With r2SCAN meta-GGA, we obtain for LaPt₃B [No. 74] an interband ε2 (0.5 eV) of 59, an interband ε2 (0.75 eV) of 40, an interband ε2 (1 eV) of 31, an interband ε2 (1.25 eV) of 32, an interband ε2 (1.5 eV) of 24 and an interband ε2 (2 eV) of 18.

Calculations on Ca3Mg3In2Ga [P-62m] with r2SCAN meta-GGA yield an interband ε2 (3 eV) of 7.7 and an interband ε2 (5 eV) of 3.4.

With r2SCAN meta-GGA, we obtain for Ba₂PdAuAl₆ [No. 166] an interband ε2 (3 eV) of 17 and an interband ε2 (5 eV) of 4.0.

With r2SCAN meta-GGA, we obtain for SrMgZn17 [R3m] an interband ε2 (3 eV) of 11 and an interband ε2 (5 eV) of 2.8.

With r2SCAN meta-GGA, we obtain for NbV₃Mn₄ [No. 47] an interband ε2 (3 eV) of 23 and an interband ε2 (5 eV) of 10.

Calculations on Ca₂Pd₅Zn₅ [No. 47] with r2SCAN meta-GGA yield an interband ε2 (3 eV) of 7.5 and an interband ε2 (5 eV) of 4.5.

With r2SCAN meta-GGA, we obtain for La₂ScNi₃Ge₄ [No. 115] an interband ε2 (3 eV) of 12 and an interband ε2 (5 eV) of 9.6.

With r2SCAN meta-GGA, we obtain for AuTi₂S₄ [No. 227] an interband ε2 (0.5 eV) of 10, an interband ε2 (0.75 eV) of 17, an interband ε2 (1 eV) of 11, an interband ε2 (1.25 eV) of 9.1, an interband ε2 (1.5 eV) of 9.0 and an interband ε2 (2 eV) of 11.

With r2SCAN meta-GGA, we obtain for CuAl [No. 129] an interband ε2 (0.5 eV) of 19, an interband ε2 (0.75 eV) of 24, an interband ε2 (1 eV) of 47, an interband ε2 (1.25 eV) of 57, an interband ε2 (1.5 eV) of 43 and an interband ε2 (2 eV) of 26.

With r2SCAN meta-GGA, we obtain for HfZrPtCu [No. 38] an interband ε2 (0.5 eV) of 81, an interband ε2 (0.75 eV) of 44, an interband ε2 (1 eV) of 39, an interband ε2 (1.25 eV) of 34, an interband ε2 (1.5 eV) of 30 and an interband ε2 (2 eV) of 18.

Calculations on LaRh₃Si₂ [No. 191] with r2SCAN meta-GGA yield an interband ε2 (0.5 eV) of 26, an interband ε2 (0.75 eV) of 35, an interband ε2 (1 eV) of 34, an interband ε2 (1.25 eV) of 28, an interband ε2 (1.5 eV) of 18 and an interband ε2 (2 eV) of 15.

With r2SCAN meta-GGA, we obtain for Mn5Al [Cmmm] an interband ε2 (0.5 eV) of 61, an interband ε2 (0.75 eV) of 40, an interband ε2 (1 eV) of 35, an interband ε2 (1.25 eV) of 33, an interband ε2 (1.5 eV) of 23 and an interband ε2 (2 eV) of 19.